{"compound": "wurtzite cadmium selenide", "method": "optB88-vdW", "volume of the unit cell (4 atoms) [Å³]": 120.0}
{"compound": "fluorite-type cobalt disilicide", "method": "PBEsol", "volume of the unit cell [Å³]": 151.1, "number of formula units Z": 4}
{"compound": "AgBr₆InRb₂", "space_group": "Fm3̄m", "method": "PBEsol", "volume of the unit cell (Z = 4) [Å³]": 1280}
{"compound": "Na₂NbO₆Ta", "space_group": "R3̄", "method": "PBEsol", "volume of the unit cell (hexagonal axes) [Å³]": 353.5, "number of formula units Z": 3}
{"compound": "Al₂GeRu₂Ta", "space_group": "I4/mmm", "method": "r2SCAN", "volume of the unit cell [Å³]": 342.8, "number of formula units Z": 4, "volume per atom [Å³]": 14.28}
{"compound": "Cs3Ba", "space_group": "Fm-3m", "method": "PBE", "volume of the unit cell (16 atoms) [Å³]": 1202}
{"compound": "AuCu₃Te₂", "space_group": "I4₁32", "method": "r²SCAN+rVV10", "volume of the unit cell [Å³]": 911.0, "number of atoms in the cell": 48}
{"compound": "GaNiPd₂", "space_group": "Fm3̄m", "method": "r2SCAN", "volume of the unit cell (Z = 4) [Å³]": 215.2}
{"compound": "Al₃CaPt", "space_group": "I4mm", "method": "r2SCAN", "volume of the unit cell (10 atoms) [Å³]": 196.2}
{"compound": "Zr5TaZn4", "space_group": "P4/mmm", "method": "PBEsol", "volume of the unit cell [Å³]": 182.9, "number of atoms in the cell": 10, "volume per atom [Å³]": 18.29}
{"compound": "Ca₂Nb₂O₇ (calcium pyroniobate)", "space_group": "C2/m", "method": "r2SCAN", "volume of the unit cell [Å³]": 351.7, "number of formula units Z": 2}
{"compound": "AsNbO₄", "space_group": "Pna2₁", "method": "r2SCAN", "volume of the unit cell (24 atoms) [Å³]": 321.6}
{"compound": "In3Ga5Te3Se5", "space_group": "P3m1", "method": "PBE+D3(BJ)", "volume of the unit cell (16 atoms) [Å³]": 451.3, "volume per atom [Å³]": 28.21}
{"compound": "N₃VW₂", "space_group": "R32", "method": "WC", "volume of the unit cell (hexagonal axes, 18 atoms) [Å³]": 172.8}
{"compound": "WS₂ (tungsten disulfide)", "space_group": "Fd3̄m", "method": "r2SCAN", "volume of the unit cell (Z = 16) [Å³]": 845.0}
{"compound": "As₂NiS₄", "space_group": "Fd3̄m", "method": "r²SCAN+rVV10", "volume of the unit cell [Å³]": 1038, "number of formula units Z": 8, "volume per atom [Å³]": 18.53}
{"compound": "HgMn₂PbTe₄", "space_group": "C2/m", "method": "r2SCAN", "volume of the unit cell [Å³]": 447.7, "number of atoms in the cell": 16, "volume per atom [Å³]": 27.98}
{"compound": "Ca₃CePd₄", "space_group": "P4/mmm", "method": "PBEsol", "volume of the unit cell [Å³]": 170.1, "number of formula units Z": 1}
{"compound": "GeSb₂Ti₅", "space_group": "I4/mcm", "method": "r2SCAN", "volume of the unit cell (Z = 4) [Å³]": 561.3}
{"compound": "InLuSe₂", "space_group": "R3m", "method": "r²SCAN+rVV10+SOC", "volume of the unit cell (hexagonal axes) [Å³]": 323.3, "number of atoms in the cell": 12, "volume per atom [Å³]": 26.94}
{"compound": "Cd₂La₅Sn", "space_group": "I4/mcm", "method": "r2SCAN", "volume of the unit cell (32 atoms) [Å³]": 1037}
{"compound": "B2 AgCd", "method": "PET-MAD-S 1.6 (machine-learned potential)", "volume of the unit cell [Å³]": 37.53, "number of formula units Z": 1}
{"compound": "chalcopyrite zinc silicon arsenide", "space_group": "I4̄2d", "method": "HSE06", "volume of the unit cell (16 atoms) [Å³]": 345.4}
{"compound": "GeNb₈", "space_group": "Fmmm", "method": "r2SCAN", "volume of the unit cell [Å³]": 636.8, "number of formula units Z": 4, "volume per atom [Å³]": 17.69}